Computed values

K2Ce2MnSe6 in C2/m, #12 by r2SCAN+rVV10 => total magnetic moment per atom 0.45 μ_B/atom
La4Ag3Sn in I4/mmm by DFT (r2SCAN) => total magnetic moment per atom 0.10 μ_B/atom
PtCrTaO6 in P4_2nm, #102 by r2SCAN+U => total magnetic moment per atom 0.00 μ_B/atom
orthorhombic GdScO3 by vdW-DF2 (remark: in its own antiferromagnetic order) => total magnetic moment per atom 0.00 μ_B/atom
ScRuIr5SnB in Imm2 by DFT (r2SCAN) => total magnetic moment per atom 0.00 μ_B/atom
Cd2Fe(PO4)2 in P-1, #2 by r2SCAN+U => total magnetic moment per atom 0.00 μ_B/atom
CoAu2F8 in P21/c by r2SCAN+U => total magnetic moment per atom 0.00 μ_B/atom
Ca3MoO5 in Cmcm, #63 by r2SCAN+U => total magnetic moment per atom 0.00 μ_B/atom
Cu2ZnB2O6 in P2_1/c, #14 by r2SCAN+U => total magnetic moment per atom 0.00 μ_B/atom
Y5Mg in C2/m, #12 by DFT (r2SCAN) => total magnetic moment per atom 0.00 μ_B/atom
FeRuSb4 in P2/m, #10 by DFT (r2SCAN) => total magnetic moment per atom 0.00 μ_B/atom
Sc2Os3Co in R-3m, #166 by DFT (LDA) => total magnetic moment per atom 0.00 μ_B/atom
Cs3Y2US6 in C2/m, #12 by r2SCAN+rVV10 => total magnetic moment per atom 0.25 μ_B/atom
Ti3NbZn in C2/m, #12 by DFT (r2SCAN) => total magnetic moment per atom 0.00 μ_B/atom
Zr3MoN5 in P-1, #2 by hybrid DFT (HSE06) => total magnetic moment per atom 0.00 μ_B/atom
Ta5VCoSb in Pmm2 by hybrid DFT (HSE06) => total magnetic moment per atom 0.42 μ_B/atom